PbCl₂·2H₂O (P2₁) / r2SCAN+rVV10 / cell volume 253.3 Å³ / number of formula units Z 2 / volume per atom 14.07 Å³
WRu₅ (P-62m) / MACE-MPA-0 (machine-learned potential) / cell volume 86.21 Å³ / number of formula units Z 1 / volume per atom 14.37 Å³
In₂SnS (I-42d) / N12 / cell volume 494.9 Å³ / number of formula units Z 4 / volume per atom 30.93 Å³
ZrO2 (P42/nmc) / PBEsol / cell volume (Z = 2) 66.54 Å³ / volume per atom 11.09 Å³